rhombohedral LaAlO3, O vacancy (V_O) diffusion, q = +2
functional: HSE06 hybrid DFT
remark: not checked against measurements
1NN hop barrier (d = 2.68 Å): 0.61 eV

GaP, B hopping between interstitial positions, q = +1
functional: r2SCAN meta-GGA
migration energy Em for 3D transport: 0.86 eV

MgB4 (Pnma), Mg vacancy (V_Mg) diffusion, path: the easiest
functional: HSE06 on a learned potential's paths
activation barrier for hopping: 0.55 eV

CdTe, Cu hopping between interstitial positions, q = +1
functional: RPA+ on HSE06's orbitals
remark: this method missed its lab check
migration energy Em for 3D transport: 0.44 eV